r2SCAN+rVV10 gives Sb2CNS3F11 (P-1) a calculated least direct gap of 1.77 eV and a calculated band gap with spin-orbit coupling of 0.76 eV.
DFT-HSE06 gives aragonite (calcium carbonate) a calculated least direct gap of 6.23 eV.
DFT-HSE06 predicts that BPH (P-3m1) has a calculated least direct gap of 4.92 eV.
DFT-HSE06 predicts that Mg2CaS3 (P-3m1) has a calculated least direct gap of 4.49 eV and a calculated band gap with spin-orbit coupling of 3.86 eV.
DFT-HSE06 predicts that Ba3CaTa2O9 (P-3m1) has a calculated least direct gap of 5.02 eV, a calculated band gap with spin-orbit coupling of 4.78 eV and a calculated least direct gap with spin-orbit coupling of 4.93 eV.
DFT-HSE06 gives WNa4O5 (P-1) a calculated least direct gap of 5.07 eV.
DFT-HSE06 predicts that aluminium selenate (Al2(SeO4)3) (R-3) has a calculated least direct gap of 5.69 eV and a calculated band gap with spin-orbit coupling of 5.69 eV.
DFT-HSE06 predicts that AlSiCN (R3m) has a calculated least direct gap of 3.47 eV, a density of 3.25 g/cm³ and an energy above competing phases of 51 meV/atom.